DFT results

Crystal, Space group, Method, Result
NaSbTe2, P4/mmm, PBEsol, conventional cell volume 117.1 Å³; number of formula units Z 1; volume per atom 29.28 Å³
Ru2B, Pnnm, PBE, conventional cell volume (Z = 2) 71.22 Å³
AlYLa2O6, R-3, PBEsol, conventional cell volume (hexagonal axes) 385.9 Å³; number of formula units Z 3
CoNb, Pm-3m, r2SCAN, conventional cell volume (Z = 1) 29.26 Å³; volume per atom 14.63 Å³